* AlN3Sc2 [P-3m1]: LDA volume of the conventional unit cell (6 atoms) 59.69 Å³
* Ba2KP2Rb [P-4m2]: PET-OMat-S (machine-learned potential) unit-cell volume 233.5 Å³, number of formula units Z 1
* beta-Ga2O3: SevenNet-0 (machine-learned potential) conventional cell volume 219.2 Å³, number of formula units Z 4
* RhCu [Pmmn]: PET-OMAD-S (machine-learned potential) cell volume 50.38 Å³, number of atoms in the cell 4, volume per atom 12.59 Å³